With SevenNet-0 (machine-learned potential), we obtain for hcp iridium (#194) a volume of the unit cell (2 atoms) of 29.16 Å³. With MACE-MPA-0 (machine-learned potential), we obtain for Ag2AlSn (#123) a unit cell volume (4 atoms) of 79.20 Å³. With r²SCAN+U, we obtain for Ca2NiCoSi4O12 (C2) a cell volume V of 441.2 Å³ and a number of formula units Z of 2. With SevenNet-l3i5 (machine-learned potential), we obtain for calcium metatantalate (#123) a unit cell volume (Z = 1) of 123.9 Å³. Calculations on K2NaIBr2 (#71) with DFT-HSE06 yield a unit cell volume of 432.4 Å³, a number of formula units Z of 2 and a volume per atom of 36.04 Å³. Calculations on Be3CdS2Te2 (#160) with MACE-MPA-0 (machine-learned potential) yield a unit cell volume (hexagonal axes, 24 atoms) of 521.0 Å³. Calculations on Ca2OI2 (#72) with r²SCAN+rVV10 yield a unit cell volume of 580.4 Å³, a number of formula units Z of 4 and a volume per atom of 29.02 Å³. With DFT-HSE06, we obtain for Ca5P3H (#193) a unit cell volume of 386.5 Å³ and a number of formula units Z of 2. With r²SCAN+U, we obtain for Rb3VCl6 (#166) a volume of the unit cell (hexagonal axes) of 1003 Å³ and a number of atoms in the cell of 30. With revPBE+D3, we obtain for BaIrO3 (Pm-3m) a unit cell volume (5 atoms) of 65.75 Å³. Calculations on Zn3In2O6 (#160) with DFT-PBEsol yield a unit cell volume (hexagonal axes) of 421.2 Å³ and a number of atoms in the cell of 33. With r²SCAN+SOC, we obtain for MoMgZn2 (P4/mmm) a cell volume V of 62.04 Å³, a number of formula units Z of 1 and a volume per atom of 15.51 Å³. Calculations on GeSi3C3Sn (#160) with MACE-MPA-0 (machine-learned potential) yield a cell volume (hexagonal axes, 24 atoms) of 341.2 Å³. With DFT-PBE, we obtain for spinel zinc indate a volume of the conventional unit cell of 742.2 Å³ and a number of formula units Z of 8. With DFT (LDA), we obtain for Ca3Cd2As4 (#12) a volume of the unit cell of 401.2 Å³, a number of atoms in the cell of 18 and a volume per atom of 22.29 Å³. Calculations on CsKPbF6 (#149) with DFT-PBEsol yield a unit cell volume (Z = 1) of 212.4 Å³. With DFT-PBE, we obtain for beryllium carbonate (#91) a cell volume (Z = 4) of 209.8 Å³. With r²SCAN+rVV10, we obtain for Cs2SBr4 (#123) a unit cell volume (7 atoms) of 284.2 Å³. With MACE-MPA-0+D3(BJ) (machine-learned potential), we obtain for Y2S2Se (#71) a cell volume V (Z = 2) of 266.5 Å³ and a volume per atom of 26.65 Å³. Calculations on ZrTiTa4Mo6 (C2/m) with DFT-r2SCAN yield a unit cell volume of 402.3 Å³, a number of formula units Z of 2 and a volume per atom of 16.76 Å³. With DFT (LDA), we obtain for SnIn4Te7 (P-3m1) a unit cell volume of 355.9 Å³ and a number of atoms in the cell of 12. Calculations on CoScZrO5 (#2) with r²SCAN+U yield a unit cell volume (Z = 4) of 345.6 Å³ and a volume per atom of 10.80 Å³. Calculations on TiSnO3 (R3m) with DFT-r2SCAN yield a cell volume (hexagonal axes) of 189.6 Å³, a number of formula units Z of 3 and a volume per atom of 12.64 Å³. With DFT-PBEsol, we obtain for MnZn (#221) a cell volume V (2 atoms) of 25.42 Å³. Calculations on iron arsenide (#216) with DFT-PBE yield a unit cell volume of 146.2 Å³, a number of atoms in the cell of 8 and a volume per atom of 18.28 Å³. Calculations on CoCu (P-6m2) with MACE-MPA-0 (machine-learned potential) yield a unit-cell volume (2 atoms) of 22.88 Å³. Calculations on ScNi4Zn3 (#123) with DFT-PBE yield a cell volume of 103.5 Å³ and a number of formula units Z of 1. With DFT-PBEsol, we obtain for scheelite-type UGeO4 a volume of the unit cell (Z = 4) of 284.9 Å³. With DFT-r2SCAN, we obtain for ZrNiIr2 (#123) a unit cell volume of 58.84 Å³ and a number of formula units Z of 1. With SevenNet-0 (machine-learned potential), we obtain for GdInO3 (C2/m) a unit cell volume (20 atoms) of 298.4 Å³ and a volume per atom of 14.92 Å³. With r²SCAN+rVV10, we obtain for Si3S7 (#1) a unit-cell volume of 1892 Å³ and a number of formula units Z of 8. Calculations on CaMgBi (#139) with DFT-HSE06 yield a unit cell volume of 339.8 Å³ and a number of formula units Z of 4.